DFT results

* Ti2Ir2BiAs (Pm), Ti vacancy, site 1b at 0.61 0.5 0.88: r2SCAN with HSE06 band edges (remark: further charges may be stable) zero-phonon line energy E_ZPL for capture of an electron by the defect with charge -3 0.68 eV, Franck-Condon shift d_FC for capture of an electron by a center of charge -3 0.07 eV, emission maximum assuming radiative electron capture by a center of charge -3 0.61 eV, emission linewidth at room temperature for electron capture by the -3 charge state 0.14 eV
* TiVO3 (R3c): r2SCAN+U rigidity modulus 82.7 GPa, modulus of elasticity 217 GPa, Poisson ratio 0.31, ρ 4.69 g/cc, B 195 GPa, A^U 0.03